First-principles data

TiPd3 [I4/mmm] | PBEsol (remark: doubtful: it relaxed to a cell whose proportions differ from the given one's by over 8%) | density of states within about 0.4 eV of the Fermi level: 0.650 states/eV per atom
BaTiO3 [Amm2], F on O's site, site 4e at 0.5 0.24 0.27 | HSE06 (remark: further charges may be stable; By its imaginary polar vibration the perfect crystal would distort at 0 K, and these numbers are for the undistorted form) | zero phonon line (hole capture at charge 0): 3.29 eV | relaxation energy (hole capture at charge 0): 0.72 eV | mean phonon energy (hole capture at charge 0): 84 meV | lower bound on the Huang Rhys factor (hole capture at charge 0): 8.5 | classical barrier to nonradiative capture (hole capture at charge 0): 2.30 eV | emission peak if radiative (hole capture at charge 0): 2.57 eV
CsLiTlCl3 [P21/m] | r2SCAN+rVV10 | band centre from the valence band top (filled shells, Cl 3p): -1.74 eV
Na3WO4Cl [P4/nmm], T = 300 K | r2SCAN | cubic forces at classical thermal displacements percent of harmonic: 17
matlockite-type BaFI | PET-MAD-S 1.6 (machine-learned potential) | formation energy: -3.31 eV/atom
podlesnoite (BaCa2(CO3)2F2), Nd on the Ca site, at the chemical potential limit most favorable to the defect | r2SCAN with HSE06 band edges | formation energy with Fermi level at valence band top (charge +1): -3.03 eV | formation energy with Fermi level at valence band top (charge 0): 2.35 eV | formation energy with Fermi level at valence band top (charge -1): 6.36 eV
MnGeBr4 [C2/m] | HSE06 | calculated band gap: 3.45 eV
HfZrFeGe2 [C2/m] | r2SCAN | shear modulus: 81.3 GPa | Young's modulus: 205 GPa | Poisson ratio: 0.26 | density: 9.21 g/cm³ | hydrostatic bulk modulus: 141 GPa | universal anisotropy index: 0.43
PbFe4O7 [C2/c] | HSE06 | calculated band gap: 3.82 eV
MgLaZnIn2 [I-4m2], neutral In monovacancy, 25-atom host supercell | SOGGA | density of states within about 0.4 eV of the Fermi level: 0.497 states/eV per atom
FrTlF3 [Fm-3m] | r2SCAN | energy above hull: 0.0 meV/atom | density: 7.20 g/cm³ | formation energy with spin-orbit coupling: -2.389 eV/atom
ordered BeSe0.25S0.75 [Pmn21], P on the S site | the study of a defect (r2SCAN, against HSE06's band edges, with one trapped carrier's self-interaction removed) | defect's formation energy in mid-gap, under the growth that favours it: 0.46 eV